Simulation summary

According to HSEsol, SnScCsS4 (C2/m) has a static k value of 10.7.
According to r2SCAN+rVV10 shifted to the HSE06 gap, C7H7CuNO6 (C2/c) has a refractive index extrapolated to infinite wavelength of 1.70, an ε_inf of 2.91, an index of refraction at 589 nm of 1.73, an optical birefringence (λ → ∞) of 0.288, an optical birefringence at 589 nm of 0.305 and an Abbe number of 41.